DFT results

Task: estimate the DD-RSH-CAM result for the O self-interstitial in tetragonal CaSeO4 (calcium selenate) (#88).
Answer: transition level ε(+1/+2) measured from the VBM 3.12 eV, transition level ε(+1/+2) measured down from the CBM 5.00 eV, transition level ε(0/+1) measured from the VBM 3.24 eV, transition level ε(0/+1) measured down from the CBM 4.88 eV, transition level ε(-2/0) measured from the VBM 5.54 eV and transition level ε(-2/0) measured down from the CBM 2.58 eV

Q: What does r2SCAN with HSE06 band edges give for S substituting for Se in pyrite-type MgSe2?
A: The transition level ε(-1/0) measured from the VBM is 2.13 eV, the transition level ε(-1/0) measured down from the CBM is 0.51 eV, the transition level ε(-2/-1) measured from the VBM is 2.40 eV and the transition level ε(-2/-1) measured down from the CBM is 0.24 eV.

Q: What does r2SCAN+rVV10 with HSE06 band edges give for Al substituting for W in 2H-tungsten diselenide (remark: further charges may be stable)?
A: The transition level ε(-1/0) measured from the VBM is 0.54 eV and the transition level ε(-1/0) measured down from the CBM is 0.96 eV.

Q: What does HSE06 hybrid DFT give for N on O's site next to Sr on La's site in hexagonal La2O3 (P-3m1) (remark: the host may rearrange around N_O–Sr_La(+1))?
A: The transition level ε(-1/+1) measured from the VBM is 2.16 eV and the transition level ε(-1/+1) measured down from the CBM is 3.14 eV.

Q: What does HSE06 hybrid DFT give for Mg substituting for Cu in monoclinic Cu2SiTe3 (#9) (site 4a at 0 0.09 0)?
A: The transition level ε(0/+1) measured from the VBM is 0.84 eV and the transition level ε(0/+1) measured down from the CBM is 0.03 eV.

Q: What does HSE06 hybrid DFT give for In substituting for Cd in cubic ordered Hg0.25Cd0.75Te (#215)?
A: The transition level ε(0/+1) measured from the VBM is 1.12 eV and the transition level ε(0/+1) measured down from the CBM is 0.00 eV.

Q: What does HSE06 hybrid DFT give for Mg on In's site in InGaAs2 (I-42d)?
A: The transition level ε(-1/0) measured from the VBM is 0.02 eV and the transition level ε(-1/0) measured down from the CBM is 0.84 eV.

Task: estimate the DD-RSH-CAM result for Cr substituting for Ba in tetragonal barium titanate (remark: further charges may be stable; By its imaginary polar vibration the perfect crystal would distort at 0 K, and these numbers are for the undistorted form).
Answer: transition level ε(+1/+3) measured from the VBM 0.93 eV, transition level ε(+1/+3) measured down from the CBM 3.41 eV, transition level ε(0/+1) measured from the VBM 2.53 eV and transition level ε(0/+1) measured down from the CBM 1.81 eV